melt-quenched amorphous germanium-tellurium-selenium (23 at.% Ge, 40 at.% Te and 37 at.% Se) by r2SCAN+rVV10 (remark: a learned potential made the glass; this method failed its lab check; its conductivities tend to be low) → Allen-Feldman thermal conductivity (100 K) 0.113 W/(m K), Allen-Feldman thermal conductivity (150 K) 0.119 W/(m K), Allen-Feldman thermal conductivity (200 K) 0.121 W/(m K), Allen-Feldman thermal conductivity (250 K) 0.122 W/(m K), Allen-Feldman thermal conductivity (400 K) 0.123 W/(m K), Allen-Feldman thermal conductivity (500 K) 0.123 W/(m K)
melt-quenched amorphous Si18.5B11.3Al6.5O63.7 by r2SCAN+rVV10 (remark: a learned potential made the glass; this method failed its lab check; its conductivities tend to be low) → Allen-Feldman thermal conductivity (600 K) 0.933 W/(m K)
amorphous As26Se41Te33 by r2SCAN+rVV10 (remark: a learned potential made the glass; this method failed its lab check; its conductivities tend to be low) → Allen-Feldman thermal conductivity (600 K) 0.138 W/(m K)
melt-quenched amorphous Zr17.3Ta7.7Ti7.1O67.9 by r2SCAN+rVV10 (remark: a learned potential made the glass; this method failed its lab check; its conductivities tend to be low) → Allen-Feldman thermal conductivity (600 K) 1.11 W/(m K)
melt-quenched amorphous arsenic-antimony-tellurium (21 at.% As, 32 at.% Sb and 47 at.% Te) by r2SCAN+rVV10 (remark: a learned potential made the glass; this method failed its lab check; its conductivities tend to be low) → Allen-Feldman thermal conductivity (100 K) 0.148 W/(m K), Allen-Feldman thermal conductivity (150 K) 0.154 W/(m K), Allen-Feldman thermal conductivity (200 K) 0.156 W/(m K), Allen-Feldman thermal conductivity (250 K) 0.157 W/(m K), Allen-Feldman thermal conductivity (400 K) 0.158 W/(m K), Allen-Feldman thermal conductivity (500 K) 0.158 W/(m K)
amorphous Ti90Si10 oxide by r2SCAN+rVV10 (remark: a learned potential made the glass; this method failed its lab check; its conductivities tend to be low) → Allen-Feldman thermal conductivity (100 K) 0.520 W/(m K), Allen-Feldman thermal conductivity (150 K) 0.766 W/(m K), Allen-Feldman thermal conductivity (200 K) 0.945 W/(m K), Allen-Feldman thermal conductivity (250 K) 1.07 W/(m K), Allen-Feldman thermal conductivity (400 K) 1.28 W/(m K), Allen-Feldman thermal conductivity (500 K) 1.35 W/(m K)
melt-quenched amorphous Hf11.1Y10.4Zr9.3Al5O64.1 by r2SCAN+rVV10 (remark: a learned potential made the glass; this method failed its lab check; its conductivities tend to be low) → Allen-Feldman thermal conductivity (600 K) 1.03 W/(m K)
melt-quenched amorphous antimony-selenium-sulfur (18 at.% Sb, 53 at.% Se and 29 at.% S) by r2SCAN+rVV10 (remark: a learned potential made the glass; this method failed its lab check; its conductivities tend to be low) → Allen-Feldman thermal conductivity (600 K) 0.135 W/(m K)
melt-quenched amorphous silicon (mass density 2.332 g cm⁻³) by r2SCAN+rVV10 (remark: a learned potential made the glass; this method failed its lab check; its conductivities tend to be low) → Allen-Feldman thermal conductivity (600 K) 0.980 W/(m K)
melt-quenched amorphous Bi19.9Nb14.4O65.8 by r2SCAN+rVV10 (remark: a learned potential made the glass; this method failed its lab check; its conductivities tend to be low) → Allen-Feldman thermal conductivity (600 K) 0.670 W/(m K)
amorphous Al75Y25 oxide by r2SCAN+rVV10 (remark: a learned potential made the glass; this method failed its lab check; its conductivities tend to be low) → Allen-Feldman thermal conductivity (600 K) 1.43 W/(m K)
melt-quenched amorphous Zn27.6W7.5Mg3.8Ga2.9O58.2 by r2SCAN+rVV10 (remark: a learned potential made the glass; this method failed its lab check; its conductivities tend to be low) → Allen-Feldman thermal conductivity (600 K) 0.743 W/(m K)
amorphous Al73Si16Ti11 oxide by r2SCAN+rVV10 (remark: a learned potential made the glass; this method failed its lab check; its conductivities tend to be low) → Allen-Feldman thermal conductivity (600 K) 1.56 W/(m K)
melt-quenched amorphous Al26.4Si16.2O28.7N28.7 by r2SCAN+rVV10 (remark: a learned potential made the glass; this method failed its lab check; its conductivities tend to be low) → Allen-Feldman thermal conductivity (600 K) 1.74 W/(m K)
melt-quenched amorphous germanium-tellurium-selenium (23 at.% Ge, 9 at.% Te and 68 at.% Se) by r2SCAN+rVV10 (remark: a learned potential made the glass; this method failed its lab check; its conductivities tend to be low) → Allen-Feldman thermal conductivity (600 K) 0.132 W/(m K)
melt-quenched amorphous indium-germanium-tellurium-selenium (11 at.% In, 44 at.% Ge, 18 at.% Te and 27 at.% Se) by r2SCAN+rVV10 (remark: a learned potential made the glass; this method failed its lab check; its conductivities tend to be low) → Allen-Feldman thermal conductivity (600 K) 0.197 W/(m K)
melt-quenched amorphous Al21.7Hf15.9Si4.2O29.1N29.1 by r2SCAN+rVV10 (remark: a learned potential made the glass; this method failed its lab check; its conductivities tend to be low) → Allen-Feldman thermal conductivity (600 K) 1.04 W/(m K)
melt-quenched amorphous Al32.7Mg6.1Si2O59.2 by r2SCAN+rVV10 (remark: a learned potential made the glass; this method failed its lab check; its conductivities tend to be low) → Allen-Feldman thermal conductivity (100 K) 0.572 W/(m K), Allen-Feldman thermal conductivity (150 K) 0.906 W/(m K), Allen-Feldman thermal conductivity (200 K) 1.16 W/(m K), Allen-Feldman thermal conductivity (250 K) 1.35 W/(m K), Allen-Feldman thermal conductivity (400 K) 1.65 W/(m K), Allen-Feldman thermal conductivity (500 K) 1.75 W/(m K)
melt-quenched amorphous Ba19.1Hf10.3Ta8.8O61.8 by r2SCAN+rVV10 (remark: a learned potential made the glass; this method failed its lab check; its conductivities tend to be low) → Allen-Feldman thermal conductivity (100 K) 0.301 W/(m K), Allen-Feldman thermal conductivity (150 K) 0.374 W/(m K), Allen-Feldman thermal conductivity (200 K) 0.426 W/(m K), Allen-Feldman thermal conductivity (250 K) 0.463 W/(m K), Allen-Feldman thermal conductivity (400 K) 0.522 W/(m K), Allen-Feldman thermal conductivity (500 K) 0.540 W/(m K)
melt-quenched amorphous Si31.6Al7.9O31.5N29 by r2SCAN+rVV10 (remark: a learned potential made the glass; this method failed its lab check; its conductivities tend to be low) → Allen-Feldman thermal conductivity (600 K) 1.48 W/(m K)